Simulation summary

| Crystal | Space group | Functional | Result |
|---|---|---|---|
| zirconium hafnium niobium nitride Zr2HfNb2N5 | R3m, #160 | PET-OMAD-S (machine-learned potential) | conventional cell volume (hexagonal axes) 335.2 Å³; number of atoms in the cell 30; volume per atom 11.17 Å³ |
| mu-Ta6Ni7 | - | DFT-r2SCAN | conventional cell volume (hexagonal axes) 532.0 Å³; number of atoms in the cell 39 |
| MoRu8 intermetallic | I4/mmm, #139 | DFT-PBEsol | conventional cell volume 244.7 Å³; number of atoms in the cell 18 |
| TiNiCuAl | F-43m | DFT-PBE | conventional cell volume (16 atoms) 211.8 Å³ |
| B3N2As | P3m1 | DFT-PBEsol | conventional cell volume 48.83 Å³; number of formula units Z 1 |
| Nb5Pt intermetallic | P-1, #2 | DFT-HSE06 | conventional cell volume 103.9 Å³; number of formula units Z 1 |
| FeAg intermetallic | P4/mmm, #123 | DFT-PBE | conventional cell volume 30.08 Å³; number of formula units Z 1; volume per atom 15.04 Å³ |
| AlB5P5N | P31m | DFT-PBE | conventional cell volume (Z = 1) 142.1 Å³ |
| C24H36N10Ni | P-1 | r²SCAN+rVV10 | conventional cell volume 603.5 Å³; number of formula units Z 1 |
| In2Ga2Se3Te | Cm, #8 | PET-OMAD-S+D3(BJ) (machine-learned potential) | conventional cell volume 421.1 Å³; number of formula units Z 2 |
| V3S5Se | P3m1, #156 | r²SCAN+D3(BJ) | conventional cell volume 159.9 Å³; number of atoms in the cell 9 |
| GaAlB2P4 | Pm, #6 | GAM | conventional cell volume 127.0 Å³; number of formula units Z 1 |
| WNbCSi | P3m1, #156 | PET-MAD-S 1.6 (machine-learned potential) | conventional cell volume 52.55 Å³; number of formula units Z 1 |
| lanthanum indium oxide LaInO | P4/nmm, #129 | rMS-RPBEl | conventional cell volume (Z = 2) 144.6 Å³ |
| Sc6Ta3C8Br | P-3m1, #164 | DFT-r2SCAN | conventional cell volume 231.8 Å³; number of atoms in the cell 18 |
| scandium yttrium gallium nitride Sc2YGaN4 | Pmmm, #47 | DFT-PBEsol | conventional cell volume 92.80 Å³; number of atoms in the cell 8; volume per atom 11.60 Å³ |